Simulation summary

Compound & Symmetry & Theory & Band gap with spin-orbit coupling in HSE06 [eV] & Spin splitting at the valence edge in HSE06 [meV] & Linear coefficient of the valence edge's spin splitting in HSE06 [eV Å] & Share of Rashba's pattern in the valence edge's spins in HSE06 [%] & Share of the valence edge's spins on one axis in HSE06 [%] & Overall share of the valence edge's spins on one axis in HSE06 [%] \\
\hline
PbPoS$_{3}$ & R3c & HSE06 with spin-orbit coupling & 0.38 & 365 & 3.25 & 100 & 50 & 50 \\